Calculated properties

| Crystal | Symmetry | Method | Conventional cell volume [Å³] | Number of formula units Z |
|---|---|---|---|---|
| orthorhombic AlCuSTe | I212121 | DFT (PBEsol) | 354.8 | 4 |
| La2Cu4AsP3 | Amm2 | MACE-MPA-0 (machine-learned potential) | 349.4 | 2 |